Simulation summary

Calculations on SnNi9Mn2 in P4/mmm, No. 123 with r2SCAN yield a mean Bader charge (Mn) of 0.68 e, a mean Bader charge (Ni) of -0.21 e and a mean Bader charge (Sn) of 0.55 e.